Computed values

non-crystalline zirconium hafnium titanium oxide (Hf/(Zr+Hf+Ti) = 0.09, Ti/(Zr+Hf+Ti) = 0.08) by r²SCAN (remark: a learned potential made the glass) => low-frequency dielectric constant 23.541
amorphous Si90Ge10 oxide by r²SCAN (remark: a learned potential made the glass) => low-frequency dielectric constant 3.757